DFT results

As2AuCs4Cu (space group #12), under uniaxial strain of +1.5% in the [100] direction by PBEsol (remark: doubtful) → static permittivity 14.1